Calculated properties

| compound | space group | system | theory | result |
|---|---|---|---|---|
| Mn3Al | #225 | - | r2SCAN meta-GGA | lowest energy change on exchanging the positions of two dissimilar atoms 0.34 eV |
| Tl3OCl | #194 | - | r²SCAN+rVV10 shifted to the HSE06 gap | index of refraction at 589 nm for light polarized perpendicular to the c-axis 3.24; refractive index along the c axis at 589 nm 2.78 |
| La3CuO6 | #10 | neutral point defect V_O, 2j site at (0.5, 0.25, 0), O-rich conditions | r2SCAN meta-GGA | ΔE_f 2.4 eV |
| Cm2PN4 | #62 | - | r2SCAN meta-GGA | Fermi-level density of states projected onto Cm 6d orbitals (eV⁻¹ per Cm atom) 0.094; Fermi-level density of states projected onto Cm 5f orbitals (eV⁻¹ per Cm atom) 0.21; P 3p partial density of states at the Fermi level per eV per P atom 0.011; N 2p partial density of states at the Fermi level per eV per N atom 0.38 |
| NaCaCuF6 | P-31c | - | r2SCAN meta-GGA | electron effective mass in the ab plane 24 mₑ; electron m* (∥ c) 12 mₑ |
| KMgP3O9 | #188 | point defect C_O, 12l site at (0.07, 0.41, 0.12), under the defect's most favorable growth conditions | r²SCAN with HSE06 band edges | energy of formation for net charge +1 with the electron chemical potential at the VBM 2.62 eV; energy of formation for net charge 0 with the electron chemical potential at the VBM 5.12 eV; energy of formation for net charge -1 with the electron chemical potential at the VBM 8.29 eV |
| Zr2CN | #141 | - | HISS | V/N 12 Å³/atom |
| PtSnBi3 | #12 | - | r²SCAN+rVV10 | plasma frequency 3.48 eV; v_F,rms 6.86 ×10⁵ m/s; λ × ρ_0 29.6 ×10⁻¹⁶ Ω m²; minimum plasma frequency 3.20 eV; largest principal plasma frequency 3.82 eV; resistivity–mean free path product along the best axis 25.0 ×10⁻¹⁶ Ω m² |
| Ba5Si8O21 | #15 | - | r²SCAN shifted to the HSE06 gap | index of refraction along b at a wavelength of 589 nm 1.62; index of refraction at 589 nm along a principal axis tilted 3° from a 1.62; n(589 nm) nearly ⊥ ab 1.64 |
| CaBi5 | #65 | - | r²SCAN+rVV10 | interband ε_2 at 3 eV 11; interband ε_2 at 5 eV 4.0 |
| Pb4S3Se | #42 | neutral point defect V_Se, 32-atom simulation cell | DFT (PBEsol) | theoretical E_LUMO − E_HOMO 0.000 eV |
| P4/nmm LaOF (001)/Pnma SrSnO3 (010) interface | - | - | r²SCAN+rVV10 | interfacial work of separation 2.10 J m⁻²; shortest film–substrate distance 2.02 Å; interface dipole barrier 1.47 eV |
| CaMoN2 | P63/mmc | - | r2SCAN meta-GGA | bulk-to-shear modulus ratio 1.45; compressional wave velocity 8.62 km/s; transverse elastic wave velocity v_t 5.17 km/s; average acoustic velocity 5.72 km/s; θ_D 761 K; amorphous limit of the lattice thermal conductivity 2.1 W m-1 K-1 |
| NbSn | #62 | - | r2SCAN meta-GGA | density 8.11 g/cm^3; formation energy with respect to competing phases 222 meV/atom; atomisation energy per atom 4.76 eV/atom; Fermi-level density of states 0.70 per eV per atom |
| AgBi2S3F(010) slab | #11 | slab thickness = 5.9 Å | HSEsol+SOC | theoretical bandgap 1.4 eV |
| Fm-3m NiO (100)/Fm-3m MgO (100) interface | - | - | r²SCAN+rVV10 | interfacial work of separation 2.73 J m⁻²; shortest film–substrate distance 2.07 Å; interface dipole barrier 0.982 eV |